DFT results

With r2SCAN+rVV10, we obtain for K2Cu2Cl7 (P-1) a mean atoms-in-molecules (AIM) charge on K of 0.87 e, a mean atoms-in-molecules (AIM) charge on Cu of 1.01 e and a mean atoms-in-molecules (AIM) charge on Cl of -0.54 e.

Calculations on La2YSe3 (P-3m1) with r2SCAN+rVV10 yield a shear modulus μ of 34.9 GPa, an elastic modulus of 91.3 GPa, a transverse contraction ratio of 0.31, a mass per unit volume of 6.29 g cm⁻³, an inverse volume compressibility of 79.0 GPa and a universal anisotropic index of 4.2.

With r2SCAN+rVV10, we obtain for AuAsTe2 (No. 3) a distance to the convex hull of 123 meV atom⁻¹, an atomisation energy per atom of 2.90 eV atom⁻¹, a mass per unit volume of 7.27 g cm⁻³ and a formation energy E_f calculated with spin–orbit coupling (SOC) of 0.086 eV atom⁻¹.

Calculations on interstitial As in h-BN (P63/mmc) with hybrid DFT (HSE06) yield a charge-state transition level (2+/+) referenced to the VBM of 0.56 eV, a charge-state transition level (2+/+) under the CBM of 4.96 eV, a charge-state transition level (+/0) referenced to the VBM of 2.27 eV, a charge-state transition level (+/0) under the CBM of 3.25 eV, a charge-state transition level (0/−) referenced to the VBM of 3.15 eV and a charge-state transition level (0/−) under the CBM of 2.37 eV.

With r2SCAN shifted to the HSE06 gap, we obtain for RhEuSr3O6 (No. 167) a n_⊥c (λ = 589 nm) of 2.08 and a refractive index for 589 nm light polarised parallel to the c-axis of 2.60.

Calculations on Ni3V2O8 (Cmce) with r2SCAN+U yield an rms vibrational amplitude of O in the a direction at 298 K of 0.077 Å, a √⟨u_b²⟩ of O at 298 K of 0.078 Å and an O c-axis RMS displacement at 298 K of 0.078 Å.

Calculations on InCu3S6 (No. 65) with DFT (LDA) (remark: doubtful: it includes the strain energy of another functional's geometry) yield a formation energy per atom of -0.19 eV atom⁻¹.

Calculations on an amorphous Ge0.8Mg0.2O1.8/4H-SiC stack with dielectric-dependent PBE0 (remark: a learned potential made the glass) yield a calculated energy gap of the insulator of 6.086 eV.

With r2SCAN with HSE06 band edges, we obtain for N incorporated on the S sublattice in AlCd2AgS4 (No. 121) (in the growth regime where the defect forms most readily) an E_form (E_F at midgap) of 3.10 eV.

With r2SCAN+rVV10, we obtain for ErDyGeCl2 (No. 156) (remark: 4f levels left out) a distance to the convex hull of 0.0 meV atom⁻¹ and a mass per unit volume of 6.13 g cm⁻³.

With HSE06 + SOC, we obtain for electrons as charge carriers in BZT (Ta2ZnBa3O9) a maximum PF/τ at 300 K of 10 ×10¹⁰ W/(m K² s), a maximum PF/τ at 600 K of 30 ×10¹⁰ W/(m K² s) and a maximum PF/τ at 900 K of 49 ×10¹⁰ W/(m K² s).

With DFT (r2SCAN), we obtain for a chemically disordered alloy of TaVC (No. 164) an average Ta–C nearest-neighbor distance of 2.16 Å and an average V–C nearest-neighbor distance of 2.06 Å.

With DFT (LDA), we obtain for Mn substituting for Cu in CuAl7 (P4/mmm) (1 in 8) an electronic density of states near the Fermi level (within about 0.4 eV) of 0.386 states/eV per atom and a largest single-site spin moment (m_max) of 0.000 Bohr magnetons.

Calculations on Pb(100) (Fm-3m) grown on Co(100) (Fm-3m) with r2SCAN+rVV10 yield a work per unit area to separate the interface into two free surfaces of 2.12 J m-2, a shortest film–substrate distance of 2.81 Å and a V_CPD of -0.54 eV.

Calculations on In6PSb5 (No. 21) (applied [100]–[010] shear of +4.5%) with Hartree-Fock yield a strain energy of 9.830 meV atom⁻¹ and a shearing stress of 1.968 GPa.

Calculations on Sn3S2I2 (No. 12) with r2SCAN+rVV10 yield a mean atomic volume of 31.5 A^3/atom.

With N12, we obtain for Zn2HgCdS4 (No. 1) (remark: doubtful: it includes the strain energy of another functional's geometry) a formation energy per atom of -0.52 eV atom⁻¹.

With PET-OMat-S (machine-learned potential), we obtain for IrCr8 (No. 139) (+1.5% axial strain in the [001] direction) a strain energy of 2.670 meV atom⁻¹ and a uniaxial normal stress (compression negative) of 4.654 GPa.

With DFT (r2SCAN), we obtain for Zn4AuPd3 (No. 123) a partial DOS of Pd 4d states at E_F per eV and Pd atom of 0.16, a partial DOS of Au 5d states at E_F per eV and Au atom of 0.078 and a partial DOS of Zn 3d states at E_F per eV and Zn atom of 0.006.

Calculations on interstitial Bi in Ba2MgBi2 (Cmc21) with r2SCAN+rVV10 with HSE06 band edges (remark: further charges may be stable) yield a number of unpaired electrons per defect of charge +2 of 1, a number of unpaired electrons per defect of charge 0 of 1 and a number of unpaired electrons per defect of charge -1 of 0.00.

Calculations on C8H6ClNO (No. 14) with r2SCAN+rVV10 yield a formation energy per atom of -0.18 eV atom⁻¹.

With DFT (r2SCAN), we obtain for Sr2ZnSn3 (Pmm2) a partial DOS of Sr 4d states at E_F per eV and Sr atom of 0.47, a partial DOS of Zn 3d states at E_F per eV and Zn atom of 0.007, a partial DOS of Sn 5s states at E_F per eV and Sn atom of 0.080 and a partial DOS of Sn 5p states at E_F per eV and Sn atom of 0.28.

Calculations on RuCr4Mo (No. 216) with DFT (r2SCAN) yield a reflectance at 450 nm of 58 %, a reflectance at 550 nm of 67 %, a reflectance at 633 nm of 70 % and a reflectance at 650 nm of 71 %.

Calculations on BiCu4 (No. 87) with hybrid DFT (HSE06) yield a lowest Γ-point phonon frequency excluding acoustic modes (imaginary reported as negative) of 78.84 cm⁻¹.